[DFT (PBEsol)] PtAu₂Al₆ (Immm), wavelength: 633, thickness: 10: a* (+ red, − green) = 34, colour coordinate b* = 17, CIELAB chroma = 39, solar absorptance of a flat surface = 26 %, visible light transmission (VLT) at 10 nm film thickness = 69 %, spectral bandwidth of optical hyperbolicity = 0.00 eV